First-principles data

When Zr2AlGeBi2 (space group P-4m2, #115) is calculated with r2SCAN, the formation energy is -0.38 eV/atom.

We ran DD-r2SCANH with spin-orbit coupling on LaLuO2F2 (space group P2/c) and found that its excess of the least direct gap over the band gap by DD-r2SCANH is 0.00 eV.

We ran r2SCAN+rVV10 on TlYP2Se6 (space group P2_1, #4) and found that its density is 5.31 g/cm³, its energy above competing phases is -41 meV/atom and its cohesive energy is 3.76 eV/atom.

We ran r2SCAN on CaBe2GeSi (space group I4mm) (no spin) and found that its volume is 15.5 Å³/atom.

We ran r2SCAN on Li13Sn5 (space group P-3m1, #164) and found that its density is 3.50 g/cm³, its energy above competing phases is -1 meV/atom, its cohesive energy is 2.48 eV/atom and its states at Fermi level is 0.17 per eV per atom. Experiment gives it a density of 3.46 g/cm³.

When NiCu2In (space group F-43m, #216) is calculated with PBEsol (remark: without LO-TO splitting), the highest zone-center phonon is 218 cm-1.

We ran r2SCAN on SrMgMn2Ge2 (space group P4/nmm) and found that its magnetic moment is 0.00 μB/atom.

We ran r2SCAN on cristobalite-type BPO4 (space group I-4, #82) (+1% biaxial strain parallel to (001)) (remark: doubtful) and found that its longest distance from O to its first shell of neighbours is 1.528 Å.

When Ga3NP2 (space group I-4m2, #119) (+1.5% biaxial strain parallel to (001)) is calculated with PET-OMat-S (machine-learned potential), the mean lattice thermal conductivity at 300 K is 21.52 W/(m K), the lattice thermal conductivity across the c axis at 300 K is 23.06 W/(m K) and the mean lattice thermal conductivity at 300 K with a single isotope of each element is 22.02 W/(m K).

When Sc2NiPt (space group Fm-3m) is calculated with r2SCAN, the density is 8.53 g/cm³, the energy above competing phases is 0 meV/atom, the cohesive energy is 5.50 eV/atom and the states at Fermi level is 0.61 per eV per atom.

When beta-BaCu2S2 (-1.5% biaxial strain parallel to (001)) is calculated with PBE, the calculated band gap is 0.54 eV. When unstrained BaCu2S2 (α, Pnma) is measured, the band gap is 2.3 eV.

We ran HSE06 on fluoroperovskite CsCaF3 and found that its electronic permittivity is 2.19, its lowest optical vibration at Γ is 86 cm⁻¹ and its highest vibration at Γ, with the longitudinal shift is 435 cm⁻¹.